First-principles data

Cu2IrLa8 (C2/m) was studied in r2SCAN, where its hull distance equals 41 meV per atom, its cohesive energy equals 4.43 eV/atom, its DOS(E_F) equals 0.81 per eV per atom, its γ_bare equals 20.9 mJ/(mol K²), its ρ_calc equals 7.28 g/cm3 and its ΔH_f (incl. SOC) equals -0.212 eV/atom.
Within r2SCAN, ZrHfSb (I4/mmm) is found to have a hull distance of 61 meV per atom, a cohesive energy of 5.45 eV/atom, a DOS(E_F) of 0.57 per eV per atom, a γ_bare of 4.05 mJ/(mol K²), a ρ_calc of 9.73 g/cm3 and a ΔH_f (incl. SOC) of -0.589 eV/atom.